r2SCAN+D3(BJ)-ATM gives sodium scandium bismuth sulfide (Na2ScBiS4) (space group P2/m) a calculated smallest direct gap of 2.224 eV.

vdW-DF-cx predicts that BAl3P3Sb (space group Amm2) has a calculated smallest direct gap of 0.879 eV.